DFT results

Ba4Co3NbO12 (P1, #1)
functional: r2SCAN+U
second-order elastic constant C24: 4.1 GPa
second-order elastic constant C25: 0.0 GPa
second-order elastic constant C26: 0.5 GPa
second-order elastic constant C34: -2.7 GPa
second-order elastic constant C35: 0.9 GPa
second-order elastic constant C36: -0.5 GPa

Ca3Ce2ZrP6 (C2/m)
functional: DFT (r2SCAN)
effective mass of holes in the b direction: 0.83 m_e
effective mass of holes in the a direction: 0.84 m_e
out-of-plane hole effective mass (⊥ ab): 1.2 m_e

ZnAsSe (P-3m1, #164)
functional: DFT (LDA)
remark: doubtful: it includes the strain energy of another functional's geometry
enthalpy of formation: -0.23 eV/atom

CsAlThSe4 (P2_1/m, #11)
functional: r2SCAN+rVV10
hull distance: 23 meV atom⁻¹
cohesive energy per atom: 4.74 eV/atom
calculated density: 5.42 g/cm³
formation energy per atom including spin-orbit coupling: -1.641 eV/atom

(100)-oriented c-Na3PSe4 surface, terminated by 2 Se, with Na3P beneath
functional: DFT (r2SCAN)
outward relaxation of surface Se atoms relative to the slab center: 0.10 angstrom

La6RuGe2 (P-62m, #189)
functional: DFT (r2SCAN)
interband contribution to ε2 at 3 eV: 17
interband contribution to ε2 at 5 eV: 6.4

La12Ni6Al (Im-3, #204)
functional: DFT (r2SCAN)
free-carrier plasma energy without interband screening: 2.14 eV
lowest plasmon frequency: 10.83 eV
localized surface plasmon resonance quality factor −ε1/ε2 at 633 nm: 0.38
αs (opaque sample): 37 %
T_lum (film thickness 10 nm): 26 %
mean imaginary part of the interband dielectric function from 800 to 2500 nm: 51

IrSe2 (P-1, #2)
functional: r2SCAN+rVV10
hull distance: 66 meV atom⁻¹
cohesive energy per atom: 4.68 eV/atom
calculated density: 9.07 g/cm³
formation energy per atom including spin-orbit coupling: -0.347 eV/atom

LaY3Al8 (P3m1, #156)
functional: DFT (r2SCAN)
zz component of the La electric-field-gradient tensor in its principal axis system: 0.00 ×10²¹ V/m²

Ti2Ta4C3Sb3 (C2/c)
functional: DFT (r2SCAN)
Ti 3d contribution to N(EF) in states per eV per Ti atom: 0.46
Ta 5d contribution to N(EF) in states per eV per Ta atom: 0.33
C 2p contribution to N(EF) in states per eV per C atom: 0.066
Sb 5s contribution to N(EF) in states per eV per Sb atom: 0.018
Sb 5p contribution to N(EF) in states per eV per Sb atom: 0.16

C4H5N3O2 (P1, #1), at 4 GPa
functional: BLYP+D3
remark: doubtful
conduction-band effective mass: 2.71 m_e

BaAuSn2As (Cmcm), 119Sn Mössbauer spectrum
functional: r2SCAN+rVV10
isomer shift (IS) at the Sn site relative to CaSnO3 or SnO2: 2.46 mm/s
quadrupole splitting ΔEQ of Sn: -0.46 mm/s
zz component of the Sn electric-field-gradient tensor in its principal axis system: 5.46 ×10²¹ V/m²
asymmetry parameter of the electric field gradient at Sn: 0.31

Cr3Ru/a-Al2O3 interface
functional: r2SCAN with HSE06 band edges
remark: a learned potential made the glass; doubtful
EF − Ev at the interface: 4.227 eV

AuPb4P2 (C2/m, #12)
functional: DFT-PBEsol
cell volume per atom: 26.9 Å³/atom

BeTe(110)/tetragonal GeO2(110)
functional: r2SCAN+rVV10 with HSE06 band edges
band offset VBM(BeTe) − VBM(GeO2): 3.39 eV
band offset CBM(BeTe) − CBM(GeO2): 2.02 eV

ZnGa2SiO6 (P-6m2, #187)
functional: r2SCAN+D3(BJ)
lattice parameter a: 3.125 angstrom
unit-cell parameter c: 12.21 angstrom
calculated density: 5.287 g/cm³
mean nearest-neighbour (NN) spacing: 1.811 angstrom

KScSe2 (R-3m, #166)
functional: DFT (r2SCAN)
wavenumber of the lowest-lying optical phonon at the Brillouin zone centre (negative if imaginary): 108.9 cm⁻¹
Tr(κL)/3 at room temperature: 5.273 W/mK
phonon thermal conductivity κph in the plane normal to c at room temperature: 6.116 W/mK
c-axis component of the lattice thermal conductivity tensor at room temperature: 3.587 W/mK
isotropic average of the lattice thermal conductivity tensor at room temperature in the absence of isotopic disorder: 5.431 W/mK

Sr2ScRh4Sb3 (P-4m2)
functional: DFT (r2SCAN)
total DOS at the Fermi energy calculated with SOC: 0.47 per eV per atom

La2YAu2 (P4/mbm)
functional: DFT (r2SCAN)
zz component of the La electric-field-gradient tensor in its principal axis system: 4.63 ×10²¹ V/m²
unsigned quadrupole coupling constant (QCC) of La: 23.1 MHz
maximum lanthanum nuclear quadrupole resonance (NQR) frequency: 4.90 MHz
zz component of the Y electric-field-gradient tensor in its principal axis system: 3.12 ×10²¹ V/m²
asymmetry parameter of the electric field gradient at Y: 0.00

Hf2TaReS4Se4 (C2/m, #12)
functional: DFT (LDA)
density of states within about 0.4 eV of the Fermi energy: 0.507 states/eV per atom

MgCu2In (P6_3/mmc, #194)
functional: DFT (r2SCAN)
shear elastic modulus: 44.3 GPa
elastic modulus: 114 GPa
Poisson's ratio ν: 0.28
calculated density: 6.71 g/cm³
bulk modulus B: 87.4 GPa
elastic anisotropy index Aᵁ: 0.19

MnFe5Al6 (P4/mmm)
functional: DFT (r2SCAN)
calculated density: 5.30 g/cm³
energy above the convex hull of competing phases: 10 meV atom⁻¹
cohesive energy per atom: 4.27 eV/atom
DOS at the Fermi level: 0.34 per eV per atom

tellurantimony (Sb2Te3), substitutional N on the Te site, site 6c at 0 0 0.21
functional: r2SCAN+rVV10 with HSE06 band edges
(0/-1) level relative to the valence band maximum: 0.00 eV
(0/-1) level's depth below the conduction band minimum: 0.43 eV

Sn0.107Ge0.893S (Pnma, #62), statistically disordered mixed crystal
functional: hybrid DFT (HSE06)
theoretical VBM–CBM gap: 1.72 eV

Tl3PbCd2F9 (P-3m1, #164)
functional: DFT (r2SCAN)
splitting of the top two valence bands: 1.09 eV

TaNb6Mo2 (C2/m, #12)
functional: DFT (r2SCAN)
R at λ = 450 nm: 58 %
R at λ = 550 nm: 57 %
R at λ = 633 nm: 58 %
R at λ = 650 nm: 59 %

CsVI3 (P6_3/mmc, #194), at 300 K
functional: r2SCAN+U+rVV10
phonon frequency at which cumulative κ_lat reaches 50% of the total: 31 cm⁻¹
phonon frequency at which cumulative κ_lat reaches 90% of the total: 100 cm⁻¹

In8GaSn2 (Immm, #71)
functional: DFT (r2SCAN)
interband contribution to ε2 at 3 eV: 6.4
interband contribution to ε2 at 5 eV: 1.3

Y8CAs3Te4 (R-3m, #166)
functional: r2SCAN+rVV10
Y 4d contribution to N(EF) in states per eV per Y atom: 0.61
C 2p contribution to N(EF) in states per eV per C atom: 0.075
As 4s contribution to N(EF) in states per eV per As atom: 0.004
As 4p contribution to N(EF) in states per eV per As atom: 0.080
Te 5s contribution to N(EF) in states per eV per Te atom: 0.005
Te 5p contribution to N(EF) in states per eV per Te atom: 0.090

Ba3SiAs4 (Pnma)
functional: r2SCAN+rVV10
zz component of the Si electric-field-gradient tensor in its principal axis system: -2.59 ×10²¹ V/m²
asymmetry parameter of the electric field gradient at Si: 0.55

largely disordered Zr3Pb/a-ZrO2 interface, with 4.5 interfacial O atoms per nm²
functional: DFT (r2SCAN)
remark: a learned potential made the glass
vacuum work function of the electrode cleaved from the insulator: 3.815 eV

C20H26N4O6S2 (P-1, #2)
functional: r2SCAN+rVV10
cell volume per atom: 9.5 Å³/atom